hybrid DFT (HSE06) gives a N dopant on a S site (N_S) in Ba₅Se₄S [No. 71] a (0/-) acceptor level above the valence band of 1.87 eV and a (0/-) acceptor level below the conduction band of 0.97 eV.

r2SCAN+rVV10 with HSE06 band edges gives a K monovacancy (V_K) in TbKS₂ [No. 166] (remark: further charges may be stable; 4f levels left out) a (+/0) donor level above the valence band of 0.29 eV, a (+/0) donor level below the conduction band of 2.91 eV, a (0/-) acceptor level above the valence band of 0.37 eV and a (0/-) acceptor level below the conduction band of 2.83 eV.

hybrid DFT (HSE06) gives an Y monovacancy (V_Y) in scheelite NbYO₄ (remark: further charges may be stable) a (2+/+) double donor level above the valence band of 1.30 eV, a (2+/+) double donor level below the conduction band of 4.16 eV, a (+/-) transition level above the valence band of 1.35 eV, a (+/-) transition level below the conduction band of 4.11 eV, a (-/3-) transition level above the valence band of 1.38 eV and a (-/3-) transition level below the conduction band of 4.08 eV.

r2SCAN with HSE06 band edges predicts that a Li dopant on a Zn site (Li_Zn) in V₂Zn₄O₉ [No. 4] (on the 2a site, fractional coordinates 0.26, 0.38, 0.74) has a (0/-) acceptor level above the valence band of 0.86 eV and a (0/-) acceptor level below the conduction band of 3.14 eV.

hybrid DFT (HSE06) predicts that a Si antisite on the Mg site (Si_Mg) in MgAg₂SiTe₄ [No. 121] has a (2+/+) double donor level above the valence band of 0.23 eV, a (2+/+) double donor level below the conduction band of 1.19 eV, a (+/0) donor level above the valence band of 0.38 eV, a (+/0) donor level below the conduction band of 1.04 eV, a (0/-) acceptor level above the valence band of 1.34 eV and a (0/-) acceptor level below the conduction band of 0.08 eV.

hybrid DFT (HSE06) predicts that an In dopant on a Cd site (In_Cd) in Cd₂GeSiP₄ [No. 82] (on the 2a site, fractional coordinates 0, 0, 0) has a (+/0) donor level above the valence band of 2.05 eV and a (+/0) donor level below the conduction band of 0.03 eV.

r2SCAN with HSE06 band edges gives a Ti monovacancy (V_Ti) in geikielite (TiMgO₃) a (3-/4-) transition level above the valence band of 2.74 eV and a (3-/4-) transition level below the conduction band of 2.57 eV.

r2SCAN with HSE06 band edges predicts that a Cd interstitial (Cdᵢ) in Cd₃As₂O₈ [No. 14] (remark: further charges may be stable) has a (2+/+) double donor level above the valence band of 3.35 eV, a (2+/+) double donor level below the conduction band of 0.15 eV and a (+/0) donor level below the conduction band of 0.04 eV.

hybrid DFT (HSE06) gives Pr on Mg's site in Mg2SnSiP4 [I-4] (site 2c at 0 0.5 0.25) (remark: 4f levels left out) a (+/0) donor level above the valence band of 2.12 eV, a (+/0) donor level below the conduction band of 0.22 eV, a (0/-) acceptor level above the valence band of 2.16 eV and a (0/-) acceptor level below the conduction band of 0.18 eV.

r2SCAN+rVV10 with HSE06 band edges gives Li on Zn's site in HgZn3Te4 [Pmn21] (site 4b at 0.25 0.34 0.49) a (0/-) acceptor level above the valence band of 0.05 eV and a (0/-) acceptor level below the conduction band of 1.59 eV.

hybrid DFT (HSE06) gives a Mg dopant on a Cu site (Mg_Cu) in CuLaS₂ [No. 14] (remark: further charges may be stable) a (+/0) donor level above the valence band of 2.17 eV and a (+/0) donor level below the conduction band of 0.02 eV.

r2SCAN with HSE06 band edges gives a Sc monovacancy (V_Sc) in xenotime-type ScPO₄ a (2-/3-) triple acceptor level above the valence band of 2.12 eV and a (2-/3-) triple acceptor level below the conduction band of 4.57 eV.

r2SCAN with HSE06 band edges predicts that a F dopant on an O site (F_O) in hexagonal YO₃H₃ [No. 176] has a (+/-) transition level above the valence band of 3.53 eV and a (+/-) transition level below the conduction band of 2.02 eV.

hybrid DFT (HSE06) predicts that an O monovacancy (V_O) in Sr₆CaZrB₆O₁₈ [No. 148] (18f site at (0.01, 0.26, 0.19)) has a (2+/0) transition level above the valence band of 3.97 eV, a (2+/0) transition level below the conduction band of 2.11 eV, a (0/-) acceptor level above the valence band of 5.52 eV and a (0/-) acceptor level below the conduction band of 0.56 eV.

r2SCAN with HSE06 band edges gives C on N's site in Mg2VN3 [Cmc21] (site 4a at 0 0.36 0.13) a (0/-) acceptor level above the valence band of 1.34 eV and a (0/-) acceptor level below the conduction band of 1.71 eV.

hybrid DFT (HSE06) gives Ga on As's site next to Te on As's site in zinc-blende GaAs [F-43m] a (+/0) donor level above the valence band of 0.24 eV, a (+/0) donor level below the conduction band of 1.11 eV, a (0/-) acceptor level above the valence band of 0.52 eV and a (0/-) acceptor level below the conduction band of 0.83 eV.